Simulation summary

- D019 MoCo3 (space group P63/mmc), -1% uniaxial strain along [1-100]: PBEsol+DMFT coefficient of the T-linear term in the electronic heat capacity 17.804 mJ/(mol K²)
- Na2NiInO4 (space group P2/m, #10): r2SCAN+U energy above the ground-state hull 65 meV/atom, DOS at E_F 0.12 per eV per atom, Sommerfeld parameter γ from the bare DOS at E_F 2.32 mJ/(mol K²), density 5.27 g/cm³
- La2Rh2In (space group Immm, #71): r²SCAN energy above the ground-state hull 49 meV/atom, atomization energy per atom 5.00 eV atom⁻¹, DOS at E_F 0.69 per eV per atom, Sommerfeld parameter γ from the bare DOS at E_F 8.15 mJ/(mol K²), density 8.45 g/cm³
- amorphous C:H (30 at.% H, ρ = 1.951 g/cm³): r2SCAN+rVV10 (remark: a learned potential made the glass) phonon entropy S_ph (T = 300 K) 0.660 k_B per atom, E_ZPE 209 meV/atom